First-principles data

Q: What does PBE give for Pb2HfSnO6 (space group Pmm2)?
A: The unit-cell volume is 144.3 Å³ and the number of atoms in the cell is 10.

Task: estimate the PET-OMAD-S (machine-learned potential) result for YTi2Al9 (space group P-3m1).
Answer: unit-cell volume 198.0 Å³ and number of atoms in the cell 12

Q: What does r2SCAN give for Nb6Mo4CoRu (space group I4/mmm)?
A: The unit-cell volume is 390.5 Å³ and the number of atoms in the cell is 24.

Q: What does r2SCAN give for GdRhBi (space group P63mc)?
A: The unit-cell volume (6 atoms) is 139.8 Å³.

Q: What does HSE06 give for AgAuNiIn (space group P3m1)?
A: The unit-cell volume (Z = 1) is 68.41 Å³ and the volume per atom is 17.10 Å³.

Task: estimate the r2SCAN+U result for MoO3 (space group Pbcm).
Answer: unit-cell volume (Z = 8) 430.1 Å³

Q: What does HSE06 give for KCaAs (space group P4/nmm)?
A: The unit-cell volume is 201.8 Å³ and the number of formula units Z is 2.

Q: What does PBEsol give for Cu2In3Si2 (space group C2/m)?
A: The unit-cell volume is 256.2 Å³ and the number of atoms in the cell is 14.

Q: What does r2SCAN give for TiNbAl4 (space group Amm2)?
A: The unit-cell volume is 190.4 Å³ and the number of atoms in the cell is 12.

Q: What does r2SCAN give for Fe3RuAl4 (space group P4/mmm)?
A: The unit-cell volume is 101.8 Å³, the number of atoms in the cell is 8 and the volume per atom is 12.72 Å³.

Task: estimate the PET-OMat-S (machine-learned potential) result for Y2Cu2Se (space group P-6m2).
Answer: unit-cell volume 108.2 Å³ and number of formula units Z 1

Q: What does r2SCAN give for LaFe2Al10 (space group Cmcm)?
A: The unit-cell volume is 828.9 Å³ and the number of atoms in the cell is 52.

Task: estimate the PBEsol result for ilmenite-type ZnTiO3.
Answer: unit-cell volume (hexagonal axes) 307.9 Å³, number of atoms in the cell 30 and volume per atom 10.26 Å³

Task: estimate the r2SCAN result for LuU4N5 (space group I4/mmm).
Answer: unit-cell volume (20 atoms) 287.4 Å³

Task: estimate the r2SCAN result for Ti2AuN MAX phase.
Answer: unit-cell volume 106.7 Å³, number of formula units Z 2 and volume per atom 13.34 Å³

Task: estimate the PBE result for FeOF (space group Pmn2_1).
Answer: unit-cell volume 70.38 Å³, number of atoms in the cell 6 and volume per atom 11.73 Å³